Computed values

## Cr1 Li4 O6 Rh1 (P1, no. 1)
r2SCAN+U results
distance to the next valence band of its spin: 0.15 eV

## B2 Rh2 Sr1 (Fddd, no. 70)
SevenNet-l3i5 (machine-learned potential) results
formation energy: -0.6 eV per atom

## Cu2InAlSe2S2 (P1)
r2SCAN shifted to the HSE06 gap results
calculated onset above band gap: 0.07 eV
onset of direct absorption at 10 per μm: 2.82 eV
direct absorption at 589 nm: 4.0 per μm
efficiency of an ideal solar cell 0.5 μm thick by direct absorption: 25.8 %

## Al3 Cs2 F12 Li1 (R-3m, no. 166), at 300 K
r2SCAN meta-GGA results
median speed (heat carriers along the worst direction): 1.3 km/s
median lifetime (heat carriers along the worst direction): 3.6 ps

## LiSrGaN2 (C2/m)
r2SCAN meta-GGA results
static dielectric constant: 20

## Al1 O1 Zr3(010) slab (Cmcm, no. 63)
r2SCAN meta-GGA results
work function: 3.4 eV

## O9 Ru2 Sc1 Sr3 (P-3m1, no. 164)
r2SCAN meta-GGA results
remark: metallic, and in good metals electrons carry most of the heat
bulk over shear modulus: 1.79
longitudinal sound speed: 7.27 km/s
transverse sound speed: 4.11 km/s
mean sound speed: 4.57 km/s
Debye temperature: 586 K
minimum lattice thermal conductivity: 1.6 W/(m K)

## Y(BH4)3 (Fm-3c), Hf on Y's site
r2SCAN with HSE06 band edges results
unpaired electrons (charge +1): 0.00
unpaired electrons (charge 0): 1

## scheelite-type LiBiF4
r2SCAN meta-GGA results
quadrupole coupling size (Bi): 32.0 MHz
highest NQR line (Bi): 5.34 MHz
field gradient Vzz (F): -5.08 ×10²¹ V/m²
field gradient's asymmetry (F): 0.61

## Cl1 I7 Pu3 (P3m1, no. 156)
r2SCAN+rVV10 results
formation energy: -1.5 eV per atom

## CuMg2InSe4 (Cm)
r2SCAN meta-GGA results
lattice thermal conductivity along a at 300 K by the Boltzmann equation in r2SCAN: 3.85 W/(m K)
lattice thermal conductivity along b at 300 K by the Boltzmann equation in r2SCAN: 4.42 W/(m K)
lattice thermal conductivity along c at 300 K by the Boltzmann equation in r2SCAN: 3.22 W/(m K)
free path beyond which half of the heat is carried at 300 K by the Boltzmann equation in r2SCAN: 68.4 nm
mean lattice thermal conductivity with one isotope of each element at 300 K by the Boltzmann equation in r2SCAN: 3.90 W/(m K)
share of the heat-carrying phonons' scattering that is by four-phonon collisions at 300 K by the Boltzmann equation in r2SCAN: 16.0 %

## Pt1 Rh1 Ti1 Zn1(100) slab (I-4m2, no. 119), 10.0 Å film
AM05 results
remark: doubtful: it includes the strain energy of another functional's geometry
surface energy: 2.6 J/m²

## Mn1 Te3 Th1 (Cmcm, no. 63)
r2SCAN+rVV10 results
electron mass (along c): 0.80 m_e
electron mass (along a): 0.88 m_e
electron mass (along b): 1.7 m_e

## Sc1 Y1 Zn2 (P4/mmm, no. 123)
r2SCAN meta-GGA results
mean Bader basin volume (Y): 17.5 Å³
mean Bader basin volume (Sc): 12.4 Å³
mean Bader basin volume (Zn): 26.0 Å³

## Ag2 La3 Pd1 (Cmmm, no. 65)
r2SCAN meta-GGA results
field gradient Vzz (Pd): -5.62 ×10²¹ V/m²
field gradient's asymmetry (Pd): 0.68
quadrupole coupling size (Pd): 89.7 MHz
highest NQR line (Pd): 25.1 MHz
field gradient Vzz (Ag): -1.30 ×10²¹ V/m²
field gradient's asymmetry (Ag): 0.78

## Au2 Ca1 Sr3 Zn6 (Pm, no. 6)
PET-OMat-S (machine-learned potential) results
elastic Debye temperature: 185.9 K

## TiCu2 (P6/mmm)
PBEsol+SOC results
calculated band gap: 0.0 eV

## Hf1 Ni10 Zr1 (Pmmm, no. 47)
r2SCAN meta-GGA results
resistivity times mean free path along worst axis: 12.4 ×10⁻¹⁶ Ω m²
spin polarisation of current: 1 %

## Cu1 Ir1 Zr4 (I422, no. 97)
r2SCAN meta-GGA results
unscreened plasma energy of free electrons: 2.56 eV
least unscreened plasma energy over polarisations: 2.41 eV
lowest plasmon: 8.89 eV
plasmonic quality −ε1/ε2 at 633 nm: 0.25
sunlight absorbed by an opaque piece: 36 %
daylight through a 10 nm film: 22 %

## Mo1 Ta3 W2 (Cmmm, no. 65)
HSE06 hybrid DFT results
formation energy: -0.1 eV per atom

## C1 Ga1 Ta3 (Cmcm, no. 63)
r2SCAN meta-GGA results
net magnetic moment: 0.0 μB per atom

## Al5 Co2 Cu2 Ir1 (C2/m, no. 12)
r2SCAN meta-GGA results
volume: 13 Å³ per atom

## CoRh3O6 (R3)
r2SCAN meta-GGA results
bulk modulus: 257 GPa

## Sn4 Y3 Zn4 (Immm, no. 71)
r2SCAN meta-GGA results
states at the Fermi level: 0.29 per eV per atom